## In₃Te (Pm3̄m)
r2SCAN+rVV10, for the best-conducting or the mean polarisation results
lowest plasmon energy for the most conductive or the average polarisation: 11.84 eV